Sr₂ZnRhO₆ in P2₁/c, temperature: 300 K / r²SCAN / ρc_v 2.80 MJ/(m³ K)
AgSO₄ in P1̄, temperature: 300 K / r²SCAN / ρc_v 2.05 MJ/(m³ K)